{"compound": "ZrHf2Si", "space_group": "Cmcm, No. 63", "method": "DFT-r2SCAN", "shear modulus [GPa]": 69.0, "tensile modulus [GPa]": 175, "Poisson's ratio ν": 0.27, "ρ [g/cm^3]": 9.75, "bulk modulus [GPa]": 126, "universal elastic anisotropy (A_U)": 0.20}
{"compound": "Ga8RhMg2", "space_group": "P4/mmm, No. 123", "method": "DFT-r2SCAN", "shear modulus [GPa]": 19.9, "tensile modulus [GPa]": 54.6, "Poisson's ratio ν": 0.37, "ρ [g/cm^3]": 6.18, "bulk modulus [GPa]": 70.6, "universal elastic anisotropy (A_U)": 0.55}
{"compound": "NaAg2", "space_group": "Fd-3m", "method": "DFT-r2SCAN", "shear modulus [GPa]": 22.4, "tensile modulus [GPa]": 59.1, "Poisson's ratio ν": 0.32, "ρ [g/cm^3]": 6.39, "bulk modulus [GPa]": 54.4, "universal elastic anisotropy (A_U)": 0.29}
{"compound": "NiPt", "space_group": "P2/m", "method": "DFT-r2SCAN", "shear modulus [GPa]": 89.6, "tensile modulus [GPa]": 237, "Poisson's ratio ν": 0.32, "ρ [g/cm^3]": 16, "bulk modulus [GPa]": 220, "universal elastic anisotropy (A_U)": 0.74}
{"compound": "Pt2RhTa3", "space_group": "P4/mmm, No. 123", "method": "DFT-r2SCAN", "shear modulus [GPa]": 111, "tensile modulus [GPa]": 292, "Poisson's ratio ν": 0.32, "ρ [g/cm^3]": 18, "bulk modulus [GPa]": 263, "universal elastic anisotropy (A_U)": 1.7}
{"compound": "In2PtMg8", "space_group": "Immm, No. 71", "method": "DFT-r2SCAN", "shear modulus [GPa]": 25.1, "tensile modulus [GPa]": 64.2, "Poisson's ratio ν": 0.28, "ρ [g/cm^3]": 4.40, "bulk modulus [GPa]": 48.3, "universal elastic anisotropy (A_U)": 1.4}
{"compound": "C15 Co2Hf", "space_group": "Fd-3m, No. 227", "method": "DFT-r2SCAN", "shear modulus [GPa]": 90, "tensile modulus [GPa]": 232}
{"compound": "BiWNb6", "space_group": "I4/mmm, No. 139", "method": "DFT-r2SCAN", "shear modulus [GPa]": 64, "tensile modulus [GPa]": 172}
{"compound": "ordered SnAs0.5P0.5", "space_group": "R-3m, No. 166", "method": "DFT-r2SCAN", "shear modulus [GPa]": 46.3, "tensile modulus [GPa]": 116, "Poisson's ratio ν": 0.25, "ρ [g/cm^3]": 6.32, "bulk modulus [GPa]": 76.7, "universal elastic anisotropy (A_U)": 0.45}
{"compound": "PrAgPb", "space_group": "P63mc", "method": "DFT-r2SCAN", "shear modulus [GPa]": 37.0, "tensile modulus [GPa]": 93.6, "Poisson's ratio ν": 0.26, "ρ [g/cm^3]": 9.44, "bulk modulus [GPa]": 64.7, "universal elastic anisotropy (A_U)": 0.20}
{"compound": "CrMnNaF6", "space_group": "P321, No. 150", "lab value": "density 3.52 g/cm³ (single crystal)", "method": "r2SCAN+U", "shear modulus [GPa]": 22.3, "tensile modulus [GPa]": 59.3, "Poisson's ratio ν": 0.33, "ρ [g/cm^3]": 3.49, "bulk modulus [GPa]": 57.0, "universal elastic anisotropy (A_U)": 0.46}
{"compound": "Nb5Ta4Hf", "space_group": "P4/mmm, No. 123", "method": "DFT-r2SCAN", "shear modulus [GPa]": 45.3, "tensile modulus [GPa]": 125, "Poisson's ratio ν": 0.38, "ρ [g/cm^3]": 12.3, "bulk modulus [GPa]": 173, "universal elastic anisotropy (A_U)": 0.14}